First-principles data

Calculations on BaCoO2Cl [Cmcm] with r²SCAN+U yield a hole mass (along c) of 2.5 m_e and a hole mass (along a) of 9.2 m_e. With r2SCAN, we obtain for monoclinic InPd2Mg8 [C2/m] an elastic constant (C46) of 6.6 GPa. With r²SCAN with HSE06 band edges, we obtain for substitutional Al on the Zr site in reidite (zirconium silicate) [I41/a] (remark: further charges may be stable) an emission width at 300 K (electron capture at charge 0) of 0.72 eV. Calculations on La on Sr's site in SrSn(PO4)2 [C2/c] (in the growth that favours it most) with r²SCAN with HSE06 band edges (remark: further charges may be stable) yield a formation energy with Fermi level in mid gap of -0.02 eV. Calculations on ZnRh2Ga [Fm-3m] with N12 yield a volume of 13.3 Å³/atom. Calculations on monoclinic Au2PdBa8 [C2/m] with r2SCAN yield a mean Bader basin volume (Ba) of 41.6 Å³, a mean Bader basin volume (Pd) of 50.4 Å³ and a mean Bader basin volume (Au) of 50.7 Å³. With r2SCAN, we obtain for tetragonal Sn3Rh4Sr2Ge [P-4m2] a resistivity times mean free path along worst axis of 54.1 ×10⁻¹⁶ Ω m². With r²SCAN+U, we obtain for orthorhombic V2CaO4 [C2221] a shear modulus of 105 GPa, a Young's modulus of 265 GPa, a Poisson ratio of 0.26, a density of 4.62 g/cm³, a hydrostatic bulk modulus of 183 GPa and a universal anisotropy index of 0.19. Calculations on orthorhombic AlFe14V [Cmmm] with r2SCAN yield an energy of formation of -0.08 eV/atom. Calculations on ilmenite-type MnCoO3 with HSE06 yield a volume of 9.6 Å³/atom. Calculations on triclinic VCuP2S6 [P1] with r²SCAN+rVV10 yield an electron mass (at 20° from the normal to the bc plane) of 5.6 m_e, an electron mass (at 9° from b) of 10 m_e and an electron mass (at 9° from the normal to the ab plane) of 14 m_e. With r2SCAN, we obtain for CeIrSi2 [Cmcm] a states at the Fermi level per eV per atom of its element (Ce 5d) of 0.53, a states at the Fermi level per eV per atom of its element (Ce 4f) of 2.07, a states at the Fermi level per eV per atom of its element (Ir 5d) of 0.29 and a states at the Fermi level per eV per atom of its element (Si 3p) of 0.24. Calculations on tetragonal SnIn2La5 [I4/mcm] with r2SCAN (remark: metallic, and in good metals electrons carry most of the heat) yield a bulk over shear modulus of 2.01, a longitudinal sound speed of 3.26 km/s, a transverse sound speed of 1.79 km/s, a mean sound speed of 1.99 km/s, a Debye temperature of 185 K and a minimum lattice thermal conductivity of 0.37 W/(m K). With r2SCAN, we obtain for tetragonal Co2CaSi2 [I4/mmm] an electron phonon coupling lambda of 0.18, a three lowest branches share of lambda of 36 %, a superconducting temperature of 0.00 K, a superconducting temperature anisotropic of 0.00 K, a Sommerfeld coefficient with phonon enhancement of 4.3 mJ/(K² mol of formula units) and a states of both spins at Fermi level of 0.31 per eV per atom. Calculations on an O vacancy in triclinic Nb3Bi7O18 [P1] (Wyck. 1a, frac. coords. 0.31 0.47 0.93) with DD-RSH-CAM (remark: further charges may be stable) yield a transition level above valence band (+2/0) of 3.01 eV and a transition level below conduction band (+2/0) of 0.83 eV. With r²SCAN+rVV10, we obtain for tetragonal Sn2ZnMgAs4 [I-4] (for T = 600 K) a median free path (heat carriers) of 92 nm, a median speed (heat carriers) of 2.1 km/s and a median lifetime (heat carriers) of 39 ps.